triclinic InZn<sub>4</sub>AsSe<sub>4</sub> (#1), (013) facet by r2SCAN+rVV10 -> surface formation energy 0.58 J/m²
monoclinic KCs<sub>2</sub>AsO<sub>4</sub> (#11) by r2SCAN -> B<sub>0</sub> 30 GPa
monoclinic ordered Mg<sub>0.8</sub>Zn<sub>0.2</sub>O (#12) by r2SCAN+U, scaled to measurement -> Mn²⁺ luminescence energy from r2SCAN+U 1.67 eV
Cu2Au3Al2 (Immm) by r2SCAN -> hyperbolic bandwidth 0.00 eV, avg. Im ε<sub>inter</sub> for λ from 800 to 2500 nm 31
tetragonal Cu<sub>2</sub>SrO<sub>4</sub> (#88), antisite copper on the strontium sublattice by r2SCAN with HSE06 band edges (remark: further charges may be stable) -> trap level E<sub>t</sub> − E<sub>v</sub> (0/−) 1.83 eV
film of tetragonal Sr<sub>2</sub>ZnN<sub>2</sub>(110) on tetragonal CuGaSe<sub>2</sub>(101) by r2SCAN+rVV10 with HSE06 band edges -> valence band offset (film relative to the substrate) -0.476 eV, conduction band offset (film relative to the substrate) -0.219 eV
Sc4PAsBi2 (P2/m), -1% biaxial strain in the (010) plane by PBEsol -> D(E) averaged from about 0.2 eV below to about 0.2 eV above E<sub>F</sub> 0.344 states/eV per atom, strain energy 1.820 meV per atom, mean biaxial stress (tension positive) -1.341 GPa
LiSr3TaO6 (R-3c) by r2SCAN -> distance to the convex hull 0.0 meV per atom, cohesive energy per atom 5.99 eV atom⁻¹, mass per unit volume 5.85 g/cm³, formation energy with SOC -3.080 eV atom⁻¹
orthorhombic AuRh<sub>6</sub>Nb<sub>5</sub> (#71) by r2SCAN -> volume-normalized absorption cross section of a small nanosphere in water (400–700 nm) 9.3 μm²/μm³, volume-normalized absorption cross section of a small nanosphere in water (700–1350 nm) 3.2 μm²/μm³
trigonal Hf<sub>2</sub>YN<sub>3</sub> (#164) by r2SCAN -> B<sub>0</sub> 241 GPa
hexagonal Os<sub>3</sub>RbO<sub>9</sub> (#191) by r2SCAN -> density of states at the Fermi energy including spin-orbit interaction 0.40 per eV per atom, atomisation energy per atom including spin-orbit effects 5.10 eV atom⁻¹
monoclinic ScAg<sub>2</sub>YSe<sub>4</sub> (#10) by r2SCAN -> C<sub>11</sub> 74.0 GPa, C<sub>12</sub> 45.9 GPa, C<sub>13</sub> 54.5 GPa, C<sub>22</sub> 118 GPa, C<sub>23</sub> 47.6 GPa, C<sub>33</sub> 102 GPa